DFT results

Formula & Functional & Share of the leading facets [%] \\
\hline
PdMg (B2) with the Mg-richness parameter set to 0 & VASP (PBEsol) & 92.0 \\
ZrC (B1) with the C-richness parameter set to 0 & PBE surface energies in the Wulff construction & 51.9 \\
IrAl (B2) with the Al-richness parameter set to 0.05 & PBE surface energies in the Wulff construction & 99.9 \\